At the r²SCAN level, orthorhombic MgPdAg14 in Amm2 shows a resistivity–mean free path product along the worst axis of 15.1 ×10⁻¹⁶ Ω m².

At the r²SCAN level, tetragonal Pt4Cu3Sn in I4/mmm shows a shear modulus of 64.8 GPa, an elastic modulus (E) of 176 GPa, a transverse contraction ratio of 0.36, a ρ of 15.7 g/cm^3, a bulk modulus of 207 GPa and a universal anisotropy index A^U of 0.77.

At the r²SCAN level, AuRh2Se4 in Fd-3m shows a density of states at the Fermi level with spin-orbit coupling of 0.58 per eV per atom.

At the r²SCAN+SOC level, electron transport in trigonal Ge2As2Te5 in P-3m1 (remark: The undoped crystal's own electrons and holes change the coefficient by 10 μV/K or more up to 10¹⁸ per cm³ at 300 K, up to 10¹⁹ at 600 K and up to 10²⁰ at 900 K, and the second set's often at heavier doping and lower temperature too. Those values, of which some even have their sign reversed, hang on the gap, and on giving electrons and holes the same relaxation time. r2SCAN usually makes a gap too narrow. HSE06 gives these bands a gap of 0.37 eV) shows a Seebeck coefficient at room temperature and a carrier concentration of 1e+18 cm⁻³ of -330 μV K⁻¹, a Seebeck coefficient at room temperature and a carrier concentration of 1e+19 cm⁻³ of -248 μV K⁻¹, a Seebeck coefficient at room temperature and a carrier concentration of 1e+20 cm⁻³ of -106 μV K⁻¹ and a Seebeck coefficient at room temperature and a carrier concentration of 1e+21 cm⁻³ of -59 μV K⁻¹.

At the HSE06 level, tetragonal Ti2Ag3 in I4/mmm (at 5 GPa) shows a calculated bandgap energy of 0.00 eV.

According to r²SCAN, hexagonal Sc3IrGa3Sn2 in P-62m has a resistivity–mean free path product along the worst axis of 33.4 ×10⁻¹⁶ Ω m².

According to r²SCAN, orthorhombic Ba2IrCuAl4 in Amm2 (+1.2% biaxial strain in the (100) plane) has an atomic volume of 24.3 Å^3/atom.

At the r²SCAN level, cubic CaMgAgGa in F-43m shows an average volume of calcium atoms by Bader partitioning of 13.5 Å3, an average volume of magnesium atoms by Bader partitioning of 7.7 Å3, an average volume of silver atoms by Bader partitioning of 30.9 Å3 and an average volume of gallium atoms by Bader partitioning of 32.6 Å3.